First-principles data

According to r²SCAN+rVV10, Tl2RaBr8 (space group No. 12) has an electron mass (at 5° from a) of 0.26 m_e, an electron mass (along b) of 0.38 m_e and an electron mass (at 5° from the normal to the ab plane) of 1.1 m_e.

According to r²SCAN+D3(BJ), KRbTl2O2 (space group No. 8) (-2.4% isotropic strain within the (010) plane) has an energy relative to the unstrained cell of 4.859 meV/atom and a mean in-plane stress, positive in tension of -1.389 GPa.

At the r²SCAN+rVV10 level, Ba6AsS2I3 (space group No. 12) shows a states at the Fermi level per eV per atom of its element (Ba 5d) of 0.74, a states at the Fermi level per eV per atom of its element (As 4s) of 0.001, a states at the Fermi level per eV per atom of its element (As 4p) of 0.048, a states at the Fermi level per eV per atom of its element (S 3p) of 0.024 and a states at the Fermi level per eV per atom of its element (I 5p) of 0.032.

At the DFT (r2SCAN) level, Hf3Rh2C2 (space group I4/mmm) shows a mean interband ε2 from 800 to 2500 nm of 21.

At the DFT (r2SCAN) level, Ag2ZnF4 (space group Pbam) shows an energy above hull of 0.0 meV/atom, a cohesive energy of 3.31 eV/atom and a density of 6.46 g/cm³.

At the DFT (r2SCAN) level, Na6CdF12 (space group No. 148) shows a magnetisation of 0.18 T and a spin polarisation at Fermi level of -100 %.

At the r²SCAN+U level, NiAlO2 (space group No. 11) shows a net moment of 0.00 μB per atom.

According to r²SCAN+rVV10, KAuI3 (space group No. 14) has an electron mass (at 2° from the normal to the ab plane) of 0.13 m_e, an electron mass (at 2° from a) of 0.99 m_e and an electron mass (along b) of 1.5 m_e.

At the PET-MAD-S 1.6 (machine-learned potential) level, Li4NBr (space group R-3m) shows a bulk modulus of 38 GPa.

According to DFT (r2SCAN), Li2Sc2TiS6 (space group C2/m) has an energy above hull of 24 meV/atom, a cohesive energy of 4.91 eV/atom and a density of 2.75 g/cm³.

At the DFT (r2SCAN) level, Nb14WAu (space group No. 65) shows a states at the Fermi level of 0.91 per eV per atom.

According to r²SCAN, for the best-conducting or the mean polarisation, Y3Cu4Si4 (space group Immm) (remark: above a zero of ε1 at 1.06 eV that is too damped to count) has an energy of the lowest plasmon for the best-conducting or the mean polarisation of 15.77 eV.